Q: What does HSE06+BSE give for Li2PdO2 [Immm]?
A: The lowest bright exciton energy is 3.222 eV.